Simulation summary

tetragonal KZnAs (P4/nmm, No. 129) by r2SCAN+rVV10 → unit cell volume (Z = 2) 142.0 Å³, volume per atom 23.66 Å³
orthorhombic AlB3N4 (Imm2, No. 44) by GFN1-xTB (tight binding) (remark: doubtful: it relaxed to a cell whose proportions differ from the given one's by over 8%) → unit cell volume (16 atoms) 184.1 Å³
monoclinic vanadium triiodide (C2/c, No. 15) by r2SCAN+U+rVV10 → unit cell volume (16 atoms) 574.9 Å³
cubic PbWO3 (Pm-3m, No. 221) by HSE06 hybrid DFT → unit cell volume 63.43 Å³, number of atoms in the cell 5
Ti2NbCo6Ni3 (R3m) by HSE06 hybrid DFT → unit cell volume (hexagonal axes, Z = 3) 406.2 Å³
monoclinic FrAu3Se2 (C2/m, No. 12) by DFT (PBEsol) → unit cell volume 363.5 Å³, number of atoms in the cell 12
orthorhombic AgBiPtS2 (Cmc21, No. 36) by r2SCAN meta-GGA → unit cell volume 442.2 Å³, number of atoms in the cell 20
hexagonal AuCoS2 (P63/mmc, No. 194) by r2SCAN meta-GGA → unit cell volume 134.6 Å³, number of formula units Z 2
orthorhombic Ga2AlP2As (Imm2, No. 44) by DFT (PBEsol) → unit cell volume (12 atoms) 252.3 Å³
orthorhombic NaSrTa2O6 (Cmmm, No. 65) by r2SCAN meta-GGA → unit cell volume 253.2 Å³, number of formula units Z 2
monoclinic RuNiSi2 (P21, No. 4) by DFT (PBEsol) → unit cell volume (Z = 2) 95.69 Å³
monoclinic Rb2Pb2USe6 (C2/m, No. 12) by r2SCAN+rVV10 → unit cell volume (22 atoms) 749.5 Å³, volume per atom 34.07 Å³